Computed values

Task: estimate the HSE06 result for Ag12In3Sn in P4/mmm.
Answer: cell volume V (Z = 1) 300.9 Å³

Q: What does LDA give for SrSnBr4 in #10?
A: The conventional cell volume is 188.5 Å³ and the number of atoms in the cell is 6.

Q: What does SG4 give for Hg2PbSiP4 in #82?
A: The volume of the unit cell is 375.0 Å³, the number of formula units Z is 2 and the volume per atom is 23.44 Å³.

Q: What does GGA-PBE give for CsLuS2 in P63/mmc?
A: The unit cell volume (Z = 2) is 225.3 Å³ and the volume per atom is 28.16 Å³.

Task: estimate the SevenNet-l3i5 (machine-learned potential) result for AgTlO2 in R-3m.
Answer: unit cell volume (hexagonal axes, Z = 3) 205.2 Å³

Q: What does WC give for MoNi2Al in #194?
A: The unit cell volume is 102.4 Å³ and the number of formula units Z is 2.

Q: What does HSE06 give for TiWO5 in #38?
A: The conventional cell volume is 179.2 Å³, the number of formula units Z is 2 and the volume per atom is 12.80 Å³.

Q: What does SevenNet-l3i5 (machine-learned potential) give for Ba3CdFe2O6 in C2/m?
A: The unit cell volume (24 atoms) is 404.9 Å³ and the volume per atom is 16.87 Å³.

Q: What does HSE06 give for Ca2V2O7 in C2/m?
A: The unit cell volume (22 atoms) is 325.2 Å³ and the volume per atom is 14.78 Å³.

Task: estimate the M06-SX result for Ac2SeTeF2 in #164.
Answer: volume of the unit cell (Z = 1) 150.7 Å³

Task: estimate the LAK result for TaNi2 in #191.
Answer: unit cell volume 40.40 Å³, number of formula units Z 1 and volume per atom 13.47 Å³

Task: estimate the SevenNet-0 (machine-learned potential) result for CaCoF5 in #71.
Answer: unit cell volume (14 atoms) 205.8 Å³